r²SCAN+rVV10 run on TlSrPuBr6 (space group P-31c) finished: magnetic moment = 0.56 μB/atom
PET-OMat-S (machine-learned potential) run on strontium boride (space group Pm-3m), in the unit cell of CaB6 finished: polycrystalline longitudinal sound velocity = 9.510 km/s, transverse wave speed cT in a polycrystalline solid = 5.878 km/s, elastic-constant Debye temperature TD = 890.6 K [observed: unstrained SrB6 (Pm-3m): Debye temperature = 889 K]
r²SCAN+rVV10 run on FrSmZnSe3 (space group Cmcm) finished: hole effective mass along a = 0.28 m_e, c-axis hole effective mass = 2.9 m_e, b-axis hole mass mh,b = 4.9 m_e
r²SCAN run on NaGdSe2 (space group R-3m) finished: modulus of rigidity = 27 GPa, Young's modulus = 66 GPa